* trigonal LaWCoNiSi2 in P3m1: PBEsol net moment 0.00 μB/formula unit
* tetragonal Gd2MoO2 in I4/mmm: HSE06 (remark: another spin order may be lower) net moment 18.03 μB/formula unit
* triclinic KNa3Pd4P8 in P-1: r²SCAN net moment 0.00 μB/formula unit
* RaBiCuS3 in Cmcm: r²SCAN net moment 0.00 μB/formula unit
* tetragonal TlLaS4 in P4/nbm: r²SCAN net moment 0.00 μB/formula unit
* cubic Mn5Ni8Ge3 in Pm-3m: r²SCAN (remark: the magnetic order is undecided) net moment 23.15 μB/formula unit
* La4Ge3 in I-43d: r²SCAN+rVV10 net moment 0.00 μB/formula unit
* tetragonal Cu2GaAlTe4 in I-42m: r²SCAN+rVV10 net moment 0.00 μB/formula unit
* ScZrAu2 in Pm: r²SCAN net moment 0.00 μB/formula unit
* CsCl-type CoSi in Pm-3m: PBEsol net moment 0.48 μB/formula unit
* PbSeO3 in R3m: r²SCAN+rVV10 net moment 0.00 μB/formula unit
* trigonal Ba2MnZnO2SeS in P3m1: PBEsol (remark: doubtful: a reported test of magnetic order or of stability may not show what is said of it; another spin order may be lower) net moment 5.00 μB/formula unit
* rhombohedral La2Ir3Ga in R-3m: r²SCAN net moment 0.00 μB/formula unit
* trigonal VSn2S6 in P-3m1: r²SCAN+rVV10 (remark: another spin order may be lower) net moment 1.0 μB/formula unit
* Li2MgPd2 in R-3m: rev-vdW-DF2 net moment 0.00 μB/formula unit
* orthorhombic HgMn2SSe2 in Imm2: PBE (remark: another spin order may be lower) net moment 9.99 μB/formula unit